Simulation summary

Q: What does DFT (r2SCAN) give for Ni3Ga4Ge3 in Im-3m, no. 229?
A: The cell volume V is 595.6 Å³ and the number of atoms in the cell is 40.

Q: What does DFT (r2SCAN) give for MgInGaTe4 in I-4, no. 82?
A: The cell volume V is 477.4 Å³ and the number of formula units Z is 2.